{"compound": "Y3Pt4Sn4", "space_group": "Immm", "method": "DFT-r2SCAN", "nearest-neighbour Pt–Sn distance [Å]": 2.62, "nearest-neighbour Y–Pt distance [Å]": 3.06}
{"compound": "orthorhombic Au2BiP2", "space_group": "Cmcm, #63", "method": "DFT-r2SCAN", "P–P nearest-neighbor distance [Å]": 2.20, "nearest-neighbour Au–P distance [Å]": 2.34, "nearest-neighbour Au–Bi distance [Å]": 2.90}
{"compound": "trigonal ZnRhF6", "space_group": "P-31c, #163", "method": "DFT-r2SCAN", "nearest-neighbour Rh–F distance [Å]": 1.92, "nearest-neighbour Zn–F distance [Å]": 2.02}
{"compound": "hexagonal NiO2", "space_group": "P6_3mc, #186", "method": "r²SCAN+U+rVV10", "nearest-neighbour Ni–O distance [Å]": 1.86}
{"compound": "orthorhombic NaMn2VF8", "space_group": "Cmmm, #65", "method": "r²SCAN+U", "nearest-neighbour V–F distance [Å]": 1.92, "nearest-neighbour Mn–F distance [Å]": 2.08, "nearest-neighbour Na–F distance [Å]": 2.16}
{"compound": "monoclinic Ca2VWO6", "space_group": "P2_1/c, #14", "method": "r²SCAN+U", "nearest-neighbour W–O distance [Å]": 1.93, "nearest-neighbour V–O distance [Å]": 2.07, "nearest-neighbour Ca–O distance [Å]": 2.33}
{"compound": "trigonal Sr3Al3Ge2SbO14", "space_group": "P321, #150", "method": "DFT-r2SCAN", "nearest-neighbour Ge–O distance [Å]": 1.72, "nearest-neighbour Al–O distance [Å]": 1.76, "nearest-neighbour Sb–O distance [Å]": 1.98, "nearest-neighbour Sr–O distance [Å]": 2.53}
{"compound": "orthorhombic CaPtGaSn", "space_group": "Cmc2_1, #36", "method": "DFT-r2SCAN", "nearest-neighbour Pt–Ga distance [Å]": 2.63, "nearest-neighbour Pt–Sn distance [Å]": 2.72, "nearest-neighbour Ca–Pt distance [Å]": 3.02}
{"compound": "monoclinic Hf2Pd3Zn2", "space_group": "C2/m, #12", "method": "DFT-r2SCAN", "nearest-neighbour Pd–Zn distance [Å]": 2.53, "nearest-neighbour Hf–Pd distance [Å]": 2.70}
{"compound": "Sr2LaNbO6", "space_group": "P21/c", "method": "DFT-r2SCAN", "nearest-neighbour Nb–O distance [Å]": 2.00, "nearest-neighbour La–O distance [Å]": 2.38, "nearest-neighbour Sr–O distance [Å]": 2.50}
{"compound": "tetragonal BaAgAuSb2", "space_group": "I-4m2, #119", "method": "r²SCAN+rVV10", "nearest-neighbour Ag–Sb distance [Å]": 2.81, "nearest-neighbour Au–Sb distance [Å]": 2.81, "nearest-neighbour Ba–Ag distance [Å]": 3.73}
{"compound": "rhombohedral Li2WCl6", "space_group": "R-3, #148", "method": "r²SCAN+U+rVV10", "nearest-neighbour W–Cl distance [Å]": 2.40, "nearest-neighbour Li–Cl distance [Å]": 2.53}
{"compound": "K2PbBr4", "space_group": "Cmmm", "method": "r²SCAN+rVV10", "nearest-neighbour Pb–Br distance [Å]": 3.03, "nearest-neighbour K–Br distance [Å]": 3.25}
{"compound": "monoclinic RbNpBr6", "space_group": "C2/m, #12", "method": "r²SCAN+rVV10", "nearest-neighbour Np–Br distance [Å]": 2.67, "nearest-neighbour Rb–Br distance [Å]": 3.72}
{"compound": "Ni4Pt3", "space_group": "Immm", "method": "DFT-r2SCAN", "nearest-neighbour Ni–Pt distance [Å]": 2.54}
{"compound": "orthorhombic CaAg2SnSe4", "space_group": "Imma, #74", "method": "DFT-r2SCAN", "nearest-neighbour Sn–Se distance [Å]": 2.76, "nearest-neighbour Ag–Se distance [Å]": 2.78, "nearest-neighbour Ca–Se distance [Å]": 2.90}